Calculated properties

Within r²SCAN+rVV10, GdSeBr in Pmmn is found to have a largest sphere-integrated spin magnetic moment of 6.98 μB.
BiMnSn₂Te₅ (bismuth manganese tin telluride) in P2₁ was studied in r²SCAN+rVV10, where its largest sphere-integrated spin magnetic moment equals 3.92 μB and its energy by which the best altermagnetic configuration is favored over the best non-altermagnetic one equals -40 meV per magnetic atom.